Computed values

With r²SCAN+rVV10, we obtain for amorphous Ge17Te35Se48 (at.%) (remark: a learned potential made the glass) a harmonic heat capacity (500 K) of 0.259 J/(g K) and a harmonic heat capacity (600 K) of 0.260 J/(g K).
Calculations on CsYMnBr6 (P312) with r²SCAN+U+rVV10 yield a nearest neighbours (Mn–Br) of 2.70 Å, a nearest neighbours (Y–Br) of 2.79 Å and a nearest neighbours (Cs–Br) of 3.56 Å.
With r²SCAN + SOC, we obtain for BeIn2Se4 (I-4) a valence split off energy of 0.37 eV, a valence spin splitting of 0.00 meV, a valence spin splitting coefficient α of 0.08 eV Å, a conduction spin splitting of 0.00 meV and a conduction spin splitting coefficient α of 0.10 eV Å.
Calculations on WRu5 (P-62m) with OFR2 yield a density of states within about 0.2 eV of the Fermi level of 0.772 states/eV per atom.
With r²SCAN, we obtain for Mg2(SeO3)F2 (Pnma) (evaluated at temperature T = 300 K) a lattice thermal conductivity (a) of 5.8 W/(m K), a lattice thermal conductivity (b) of 8.3 W/(m K) and a lattice thermal conductivity (c) of 5.7 W/(m K).
With r²SCAN, we obtain for NbRh4Pt4 (I4/mmm) an interband ε2 (0.5 eV) of 120, an interband ε2 (0.75 eV) of 95, an interband ε2 (1 eV) of 71, an interband ε2 (1.25 eV) of 49, an interband ε2 (1.5 eV) of 38 and an interband ε2 (2 eV) of 37.
Calculations on HfTaSi2As2 (P4mm) with r²SCAN yield an interband ε2 (0.5 eV) of 39, an interband ε2 (0.75 eV) of 21, an interband ε2 (1 eV) of 16, an interband ε2 (1.25 eV) of 17, an interband ε2 (1.5 eV) of 15 and an interband ε2 (2 eV) of 13.
With r²SCAN, we obtain for Li2O (lithium oxide) (P42/mnm) (ε = +1.5% along [100], all other strain components zero) an energy relative to the unstrained cell of 0.034 meV/atom and a uniaxial stress, positive in tension of 1.221 GPa.
With r²SCAN, we obtain for AcZrRuO6 (P312) an energy above hull of 25 meV/atom, a cohesive energy of 6.35 eV/atom, a density of 6.43 g/cm³ and a formation energy with spin-orbit coupling of -2.728 eV/atom.
With HSE06, we obtain for La_Hf–Al_Hf in polar orthorhombic hafnium oxide (Pca21) (remark: the host may rearrange around Al_Hf–La_Hf(0)) a binding energy (positive if they attract) (Al_Hf(0) + La_Hf(0) → Al_Hf–La_Hf(0)) of 1.61 eV.
With r²SCAN, we obtain for Nd3NiGaS7 (P63) (remark: 4f levels left out) an energy above hull of 0.0 meV/atom, a density of 4.97 g/cm³ and a net moment without 4f moments of 0.00 μB per formula unit.
With N12, we obtain for the neutral V_Cu defect (next to 3 Ga and 6 La) in LaCuGa (P31m) (27-atom supercell, elemental reference states) (remark: doubtful: it includes the strain energy of another functional's geometry) a formation energy of 0.28 eV.
With r²SCAN+D4, from the Fermi surface, we obtain for Bi2Po5 (R-3m) a mean plasma frequency of 6.91 eV.
Calculations on Pd2SnTe (P21/c) with r²SCAN yield a states at Fermi level with spin-orbit coupling of 0.33 per eV per atom.
With r²SCAN+U, we obtain for HfTaMoO6 (P-31c) an elastic constant (C11) of 382 GPa, an elastic constant (C12) of 176 GPa, an elastic constant (C13) of 127 GPa, an elastic constant (C33) of 198 GPa, an elastic constant (C44) of 109 GPa and an elastic constant (C15) of 19.0 GPa.
With r²SCAN, we obtain for the (001) surface of PrNiGe2 (Cmcm) (ending in PrNiGe2 over PrNiGe2) a surface energy of 1.12 J/m2.
With SG4, we obtain for WGe2 (tungsten digermanide) (P6222) a volume of 14.9 Å³/atom.
Calculations on Y2CoNi (Amm2) with r²SCAN yield a Curie Weiss temperature of 525 K.
Calculations on LiCaCoH6 (F-43m) (-1% (110) biaxial strain) with M11-L yield a computed band gap of 3.96 eV.
Calculations on Sc on Bi's site in BiScO3 (C2/c) with DD-RSH-CAM yield a transition level above valence band (0/-2) of 4.16 eV and a transition level below conduction band (0/-2) of 0.33 eV.
With r²SCAN+rVV10, we obtain for Ba3SnP3 (P21/c) a rms displacement along one axis at 0 K (Ba) of 0.044 Å, a rms displacement along one axis at 0 K (Sn) of 0.038 Å and a rms displacement along one axis at 0 K (P) of 0.058 Å.
Calculations on Sc2BiSe (P63/mmc) with vdW-DF-cx yield a density of 6.85 g/cm³, an energy above competing phases of 15 meV/atom and a states at Fermi level of 0.66 per eV per atom.
Calculations on Ca8Bi5Te (I-4) with r²SCAN+rVV10 yield a states at the Fermi level per eV per atom of its element (Ca 3d) of 0.20, a states at the Fermi level per eV per atom of its element (Bi 6s) of 0.003, a states at the Fermi level per eV per atom of its element (Bi 6p) of 0.86, a states at the Fermi level per eV per atom of its element (Te 5s) of 0.003 and a states at the Fermi level per eV per atom of its element (Te 5p) of 0.10.
With r²SCAN, we obtain for Zr2Ir3In2 (R-3m) a magnetic moment of 0.00 μB/atom.